We ran r²SCAN on hexagonal Gd2O3 in P-3m1 and found that its magnetic moment is 0.00 μB/formula unit.
We ran r2SCAN+U on Ba₃NbNi₂O₉ in Cm (remark: the magnetic order is undecided) and found that its magnetic moment is 1.00 μB/formula unit.
When Al₂BeS₄ in I4̄2m is calculated with r²SCAN, the magnetic moment is 0.00 μB/formula unit.
When B2 CuTi in Pm-3m is calculated with GGA-PBEsol, the magnetic moment is 0.88 μB/formula unit.